First-principles data

* gadolinium aluminum nitride (Gd$_3$AlN) in Pm-3m: r²SCAN volume of the unit cell (Z = 1) 112.8 Å³, volume per atom 22.57 Å³
* lithium gold niobium oxide (Li$_{60}$AuNb$_{11}$O$_{60}$) in P2/m: r²SCAN volume of the unit cell (Z = 1) 1275 Å³
* sodium oxide (Na$_2$O) in Fm-3m: GGA-PBEsol volume of the unit cell 169.1 Å³, number of atoms in the cell 12, volume per atom 14.09 Å³
* mercury zinc iodide (HgZnI$_4$) in C2/c: vdW-DF-cx volume of the unit cell 1821 Å³, number of formula units Z 8
* cesium titanium tantalum oxide (Cs$_2$TiTa$_6$O$_{18}$) in P-3m1: r²SCAN volume of the unit cell 405.5 Å³, number of atoms in the cell 27, volume per atom 15.02 Å³
* lanthanum lutetium yttrium oxide (LaLuY$_2$O$_6$) in Pm: LDA volume of the unit cell 133.8 Å³, number of formula units Z 1
* RbNbO3 in Pm-3m: r2SCAN+rVV10 volume of the unit cell 65.51 Å³, number of formula units Z 1
* Zr$_2$NiPdSn$_2$ intermetallic in P-4m2: GGA-PBE volume of the unit cell 123.6 Å³, number of atoms in the cell 6